Computed values

* manganous chloride in Pbcn: r2SCAN+U unit-cell volume (Z = 4) 266.8 Å³
* platinum monogermanide in P63/mmc: PBEsol+SOC unit-cell volume (Z = 2) 67.68 Å³
* ZrTaNb3 in Cmcm: DFT-r2SCAN unit-cell volume (20 atoms) 377.8 Å³, volume per atom 18.89 Å³
* SnSSe in P2/m: vdW-DF-cx unit-cell volume (Z = 2) 145.3 Å³, volume per atom 24.22 Å³
* Rb2PbBr4 in Pbam: r2SCAN+rVV10 unit-cell volume (14 atoms) 531.2 Å³, volume per atom 37.94 Å³
* BaZnAlGa2 in Imm2: HSE12s unit-cell volume (Z = 2) 225.5 Å³
* NaMg2InSe4 in Aem2: DFT-r2SCAN unit-cell volume 900.8 Å³, number of formula units Z 4, volume per atom 28.15 Å³
* YScAlN3 in P3m1: DFT-PBEsol unit-cell volume (6 atoms) 67.48 Å³
* BaBF5 in Pmn21: DFT-r2SCAN unit-cell volume (14 atoms) 188.6 Å³
* GaSi2PO2N4 in I-42d: DFT-r2SCAN unit-cell volume (Z = 4) 442.0 Å³
* MgZr4Ag in P4/mmm: SevenNet-l3i5 (machine-learned potential) unit-cell volume 133.4 Å³, number of formula units Z 1
* ZrTiV2Si2 in P4mm: r2SCAN-L unit-cell volume 92.48 Å³, number of formula units Z 1, volume per atom 15.41 Å³
* SbBO3 in P21/m: MACE-MPA-0 (machine-learned potential) unit-cell volume 146.2 Å³, number of formula units Z 2, volume per atom 14.62 Å³
* R8 Si in R-3: DFT-r2SCAN unit-cell volume (hexagonal axes, 24 atoms) 435.5 Å³
* ThW2Si2C in P4/mmm: r2SCAN+rVV10 unit-cell volume 95.46 Å³, number of atoms in the cell 6, volume per atom 15.91 Å³
* Ag2ZnSnS4 in Pc: DFT-HSE06 unit-cell volume 373.7 Å³, number of atoms in the cell 16, volume per atom 23.36 Å³
* wurtzite GeC in P63mc: PBE+D3(BJ) unit-cell volume 48.70 Å³, number of formula units Z 2
* Pb2SnS3 in Immm: DFT (LDA) unit-cell volume 297.9 Å³, number of atoms in the cell 12
* TiWRuC in P63mc: DFT-PBEsol unit-cell volume 99.58 Å³, number of atoms in the cell 8, volume per atom 12.45 Å³
* TiTaMo in Imma: DFT-PBEsol unit-cell volume 197.6 Å³, number of atoms in the cell 12
* Cs3O4F in I4/mmm: DFT-PBEsol unit-cell volume (Z = 2) 374.5 Å³, volume per atom 23.41 Å³
* AlSF in P4/nmm: rev-vdW-DF2 unit-cell volume (Z = 2) 80.46 Å³
* alpha-diarsenic tritelluride: r2SCAN+rVV10 unit-cell volume 586.0 Å³, number of formula units Z 4
* In2AlGaS6 in R3: DFT-PBE unit-cell volume (hexagonal axes, 30 atoms) 611.9 Å³